First-principles data

With PBEsol+DMFT, we obtain for MoCrIr6 [P4/mmm, no. 123] (uniaxial strain ∥ [100]: -3%) an electronic specific heat coefficient of 42.032 mJ/(mol K²).

Calculations on Pd2PtSn [P4/mmm, no. 123] with PBEsol+DMFT yield an electronic specific heat coefficient of 1.832 mJ/(mol K²).

Calculations on Ru2Co3Ag3 [Pmm2] with PBEsol+DMFT yield an electronic specific heat coefficient of 100.80 mJ/(mol K²).

Calculations on Zr2TiC3 [I4/mmm, no. 139] with PBEsol+DMFT yield an electronic specific heat coefficient of 1.686 mJ/(mol K²).

Calculations on V2Sn [I4/mmm, no. 139] (under 6 GPa) with PBEsol+DMFT yield an electronic specific heat coefficient of 6.714 mJ/(mol K²).

Calculations on Ba2Mg4CoPt [Amm2, no. 38] (superlattice with 1/1 periodicity) with PBEsol+DMFT yield an electronic specific heat coefficient of 17.968 mJ/(mol K²).

Calculations on TiCo4Pt [F-43m, no. 216] with PBEsol+DMFT yield an electronic specific heat coefficient of 83.40 mJ/(mol K²).

Calculations on Ir2NiAu2 [R-3m, no. 166] (lattice parameters set to Ir2Cu2Ni values) with PBEsol+DMFT yield an electronic specific heat coefficient of 11.155 mJ/(mol K²).

With PBEsol+DMFT, we obtain for La3Rh2PtSn3 [P-62m] an electronic specific heat coefficient of 15.327 mJ/(mol K²).

Calculations on TiMo5 [Cmmm, no. 65] (lattice parameters set to VMo5 values) with PBEsol+DMFT yield an electronic specific heat coefficient of 6.708 mJ/(mol K²).

With PBEsol+DMFT, we obtain for FeIr3 [P4/mmm, no. 123] (under biaxial strain of +0.75% in the (001) plane) an electronic specific heat coefficient of 14.916 mJ/(mol K²).

With PBEsol+DMFT, we obtain for Ti2PtAl3 [R-3m, no. 166] an electronic specific heat coefficient of 17.028 mJ/(mol K²).